Computed values

monoclinic NbNiO4 [P2/c]
functional: r²SCAN+U
effective mass mn* for electrons 12° away from [101]: 0.44 m₀
electron mass parallel to the b-axis: 0.87 m₀
effective mass mn* for electrons 6° away from [10−1]: 8.0 m₀

monoclinic Ba7B4S13 [C2/c]
functional: r²SCAN+rVV10
effective electron mass at 6° to the c direction: 1.8 m₀
conduction-band effective mass 6° off the bc-plane normal: 3.4 m₀
electron mass parallel to the b-axis: 11 m₀

tetragonal Bi2MgYbK2 [P-4m2]
functional: r²SCAN+rVV10
electron effective mass in the ab plane: 0.37 m₀
effective mass of electrons along the crystallographic c axis: 0.47 m₀

rhombohedral PrKS2 [R-3m]
functional: r²SCAN+rVV10
electron effective mass in the ab plane: 0.51 m₀
effective mass of electrons along the crystallographic c axis: 0.72 m₀

tetragonal CuBa2TeO6 [I4/mmm]
functional: r2SCAN
electron effective mass in the ab plane: 1.6 m₀
effective mass of electrons along the crystallographic c axis: 9.5 m₀

hexagonal RhAgSe2 [P63/mmc]
functional: r2SCAN
electron effective mass in the ab plane: 0.28 m₀
effective mass of electrons along the crystallographic c axis: 0.23 m₀

rhombohedral UTl2KI6 [R3]
functional: r²SCAN+U
electron effective mass in the ab plane: 4.1 m₀
effective mass of electrons along the crystallographic c axis: 1.8 m₀

hexagonal ZrSe2 [P63mc]
functional: r²SCAN+rVV10
electron effective mass in the ab plane: 0.42 m₀
effective mass of electrons along the crystallographic c axis: 34 m₀

Cs3YU2Se6 [C2/m]
functional: r²SCAN+rVV10
electron mass parallel to the b-axis: 0.39 m₀
electron effective mass along the a axis: 0.42 m₀
effective electron mass along c*: 0.60 m₀

SrSc2S4 [Pnma]
functional: r2SCAN
electron mass parallel to the b-axis: 0.36 m₀
effective mass of electrons along the crystallographic c axis: 0.97 m₀
electron effective mass along the a axis: 1.5 m₀

tetragonal WCrBa2O6 [I4/mmm]
functional: r²SCAN+U
electron effective mass in the ab plane: 1.5 m₀
effective mass of electrons along the crystallographic c axis: 0.87 m₀

γ-CaCl2·4H2O
functional: r²SCAN+rVV10
effective electron mass at 8° to the c direction: 0.45 m₀
conduction-band effective mass 8° off the bc-plane normal: 0.48 m₀
electron mass parallel to the b-axis: 0.51 m₀